Calculated properties

| Compound | Symmetry | Method | Remark | Result |
|---|---|---|---|---|
| NaSnP | R3m | LDA | - | conventional cell volume (hexagonal axes) 223.1 Å³; number of atoms in the cell 9; volume per atom 24.79 Å³ |
| Ga₃PAs₂ | Cmc2₁ | PET-OMat-S (machine-learned potential) | - | unit cell volume 546.3 Å³; number of formula units Z 4; volume per atom 22.76 Å³ |
| K3NaCd2F9 | P-3m1 | r2SCAN | - | unit-cell volume (15 atoms) 241.3 Å³ |
| Ba₃Co₄Ge₄ | I4̄3m | r2SCAN | - | cell volume 467.9 Å³; number of formula units Z 2; volume per atom 21.27 Å³ |
| Pd₃Ge₂O₅ | C2/m | r2SCAN | - | unit cell volume 1778 Å³; number of formula units Z 16 |
| Cd2ZrO4 | Imma | r2SCAN+D3(BJ) | - | conventional cell volume 396.1 Å³; number of formula units Z 4; volume per atom 14.15 Å³ |
| Nb4WSi3 | I4/mcm | PBE | - | unit cell volume 505.3 Å³; number of formula units Z 4; volume per atom 15.79 Å³ |
| Ta5Mo11 | P4/mmm | r2SCAN | - | unit-cell volume 260.3 Å³; number of formula units Z 1; volume per atom 16.27 Å³ |
| Zn2SnGeN4 | Pmn21 | r2SCAN | - | unit cell volume 197.3 Å³; number of formula units Z 2 |
| ordered Cd₀.₂₅Zn₀.₇₅Se₀.₇₅Te₀.₂₅ | Cm | PBEsol | - | volume of the unit cell 401.3 Å³; number of atoms in the cell 16 |
| lithium orthothiostannate (Li₄SnS₄) | I4̄2m | r2SCAN | - | unit cell volume (Z = 2) 386.5 Å³ |
| Zr2Pd3Cu | P4mm | r2SCAN | - | cell volume V 100.5 Å³; number of atoms in the cell 6 |
| thallium(I) sulfide (Tl₂S) | R3 | LAK | it relaxed far from the starting structure | conventional cell volume (hexagonal axes, 81 atoms) 2841 Å³; volume per atom 35.08 Å³ |
| Sn₃Si₅ | Cm | LDA | - | unit cell volume 779.0 Å³; number of formula units Z 4 |
| Hf₂ZrGa₃Al₆ | Fmmm | r2SCAN | - | unit-cell volume 823.4 Å³; number of formula units Z 4 |
| U₂Mo₃Ge₄ | P2₁/c | r2SCAN | - | unit cell volume 323.8 Å³; number of atoms in the cell 18; volume per atom 17.99 Å³ |
| silicon phosphide (SiP) | R3̄m | r2SCAN+D3(BJ) | - | volume of the conventional unit cell (hexagonal axes, Z = 6) 242.1 Å³; volume per atom 20.18 Å³ |
| InSb₂ | P3̄m1 | PBEsol | - | conventional cell volume 84.35 Å³; number of formula units Z 1 |
| GeV₃OS₄ | Amm2 | r2SCAN+rVV10 | - | volume of the conventional unit cell 275.6 Å³; number of atoms in the cell 18; volume per atom 15.31 Å³ |
| InGaN2 | Pmn21 | GFN1-xTB (tight binding) | - | cell volume 119.2 Å³; number of formula units Z 2 |
| CoNi₄Ir₇ | Cmmm | r2SCAN | - | unit cell volume (24 atoms) 305.6 Å³; volume per atom 12.73 Å³ |
| BaNi₉Al₁₀ | P3m1 | r2SCAN | - | unit cell volume 283.2 Å³; number of atoms in the cell 20 |
| ZrSnB₂ | P3m1 | r2SCAN | - | unit cell volume (16 atoms) 232.5 Å³ |
| BaCuTe₂ | P2₁/c | r2SCAN | - | unit cell volume 483.5 Å³; number of atoms in the cell 16 |